- CdNi3H (Pm-3m): r2SCAN cell volume (5 atoms) 51.60 Å³, volume per atom 10.32 Å³
- ThOHF (R-3m): r²SCAN+D4 cell volume (hexagonal axes) 310.0 Å³, number of atoms in the cell 24
- PtSn2NbSe8 (P2/m): SCAN+rVV10 cell volume 298.5 Å³, number of formula units Z 1, volume per atom 24.87 Å³
- W2O2I7Br (P1): rVV10 cell volume 370.1 Å³, number of atoms in the cell 12